Simulation summary

palladium bismuth sulfide Pd$_3$Bi$_2$S$_2$ in C2/m, #12
functional: HSE06 + SOC
ratio of electrical conductivity to relaxation time at 300 K without doping: 190 ×10¹⁸ per Ω m s
ratio of electrical conductivity to relaxation time at 600 K without doping: 190 ×10¹⁸ per Ω m s
ratio of electrical conductivity to relaxation time at 900 K without doping: 180 ×10¹⁸ per Ω m s

Cu2NiSiO5 in C2/m, at 600 K
functional: r2SCAN+U
v$_{median}$ of heat carriers along the axis of smallest κ: 2.3 km/s
median τ of heat-carrying phonons along the direction of lowest κ: 7.1 ps

rubidium rhodium oxide RbRhO$_2$ in R$\bar{3}$m, #166
functional: r2SCAN meta-GGA
calculated smallest direct gap: 2.048 eV

V2WO7 in P21
functional: r2SCAN+U+rVV10
cell volume per atom: 10.8 Å³ per atom